Crystal, Symmetry, Method, IPA birefringence Δn(0) in the static limit, Zero-frequency IPA refractive index n(0)
ordered Mg0.5Cd0.5SnP2, "P222_1, no. 17", "r²SCAN with independent particles and r²SCAN's gap, at long wavelengths", 0.029, 3.11
Cl1 O1 Sb1, "P2_1/c, no. 14", "r²SCAN with independent particles and HSE06's gap, at long wavelengths", 0.068, 2.02